Computed values

Mg4Zn3CdSe8 [C2] was studied in DFT (PBEsol), where its unit-cell volume equals 798.2 Å³ and its number of formula units Z equals 2.

Within vdW-DF3-opt2, Th3N2S2F2 [I4mm] is found to have a unit-cell volume (18 atoms) of 319.1 Å³.

Within PET-MAD-S 1.6 (machine-learned potential), K2AgF5 [P4/mmm] is found to have a unit-cell volume (8 atoms) of 142.6 Å³.

Within DFT (PBEsol), CrCo8 [I4/mmm] (remark: doubtful) is found to have a unit-cell volume (18 atoms) of 186.5 Å³ and a volume per atom of 10.36 Å³.

MoPd4 [I4/mmm] was studied in r2SCAN meta-GGA, where its unit-cell volume (10 atoms) equals 149.5 Å³ and its volume per atom equals 14.95 Å³.

Within r²SCAN+rVV10, α-CoI2 [P-3m1] is found to have a unit-cell volume (3 atoms) of 91.80 Å³.

Within SevenNet-l3i5+D3(BJ) (machine-learned potential), cubic BaZrO3 [Pm-3m] is found to have a unit-cell volume of 75.79 Å³ and a number of atoms in the cell of 5.

Within mBEEF, GaAl2P2As [I-4m2] is found to have a unit-cell volume of 253.9 Å³ and a number of formula units Z of 2.

Within r2SCAN meta-GGA, CuGaZn [P4/nmm] is found to have a unit-cell volume (6 atoms) of 93.19 Å³ and a volume per atom of 15.53 Å³.

Within MACE-MPA-0 (machine-learned potential), Ti2Mo6Al [C2/m] is found to have a unit-cell volume (18 atoms) of 283.8 Å³.

HfTaNbC3 [P-3m1] was studied in DFT (PBEsol), where its unit-cell volume (Z = 2) equals 136.2 Å³.

Within r2SCAN meta-GGA, LiSrScN2 [P21/c] is found to have a unit-cell volume (Z = 4) of 299.0 Å³ and a volume per atom of 14.95 Å³.

Within PBE+D3, La4Cu6MnS10 [P-1] (remark: D3 may have made this false) is found to have a unit-cell volume of 390.8 Å³ and a number of formula units Z of 1.

M'-LuTaO4 [P2/c] was studied in r2SCAN meta-GGA, where its unit-cell volume (12 atoms) equals 143.5 Å³.

Within r2SCAN meta-GGA, CaLaTiNbO6 [Cc] is found to have a unit-cell volume (Z = 8) of 986.4 Å³ and a volume per atom of 12.33 Å³.

Within PET-OMAD-S (machine-learned potential), Rh2Pd3Pt3 [C222] is found to have a unit-cell volume of 230.4 Å³ and a number of atoms in the cell of 16.

Within PBE0, Pb2ZnF6 [P-3m1] is found to have a unit-cell volume of 121.8 Å³ and a number of atoms in the cell of 9.

Within r2SCAN meta-GGA, Pd4HgIn3 [Im-3m] is found to have a unit-cell volume (Z = 2) of 279.0 Å³.

Within r2SCAN meta-GGA, Nb2Si [I4/mcm] is found to have a unit-cell volume of 195.6 Å³, a number of atoms in the cell of 12 and a volume per atom of 16.30 Å³.

Al2GaBAs4 [P-42m] was studied in DFT-LDA, where its unit-cell volume equals 158.9 Å³, its number of atoms in the cell equals 8 and its volume per atom equals 19.86 Å³.

LuZr3S6 [C2/m] was studied in DFT (PBEsol), where its unit-cell volume equals 404.4 Å³ and its number of formula units Z equals 2.

NbHfC2 [R-3m] was studied in DFT (PBE), where its unit-cell volume (hexagonal axes) equals 142.3 Å³, its number of atoms in the cell equals 12 and its volume per atom equals 11.86 Å³.

Ta2Te3 [C2/m] was studied in optB86b-vdW, where its unit-cell volume (Z = 4) equals 524.0 Å³ and its volume per atom equals 26.20 Å³.

Within HSE06 hybrid DFT, Ni5AuSn6 [R-3] is found to have a unit-cell volume (hexagonal axes, Z = 3) of 639.9 Å³.

Ag2ZnSiS2TeSe [Cm] was studied in r²SCAN+SOC, where its unit-cell volume (16 atoms) equals 378.7 Å³ and its volume per atom equals 23.67 Å³.

LaGeGa [I-4m2] was studied in MACE-MPA-0 (machine-learned potential), where its unit-cell volume equals 282.7 Å³ and its number of atoms in the cell equals 12.

TiAuTl [F-43m] was studied in r2SCAN meta-GGA, where its unit-cell volume equals 256.7 Å³ and its number of formula units Z equals 4.

Within r2SCAN meta-GGA, Ti3MoZn2 [Cmmm] is found to have a unit-cell volume (24 atoms) of 372.0 Å³.

chromium sesquiselenide [R-3] was studied in SevenNet-0 (machine-learned potential), where its unit-cell volume (hexagonal axes) equals 614.4 Å³, its number of atoms in the cell equals 30 and its volume per atom equals 20.48 Å³.

TaWSn2S8 [Pmm2] was studied in r²SCAN+rVV10, where its unit-cell volume equals 256.5 Å³ and its number of formula units Z equals 1.

Hg2GeSiAs4 [P1] was studied in PET-OMAD-S (machine-learned potential), where its unit-cell volume equals 395.3 Å³ and its number of formula units Z equals 2.

Within GFN1-xTB (tight binding), AlB5N6 [P31m] is found to have a unit-cell volume of 80.86 Å³, a number of formula units Z of 1 and a volume per atom of 6.738 Å³.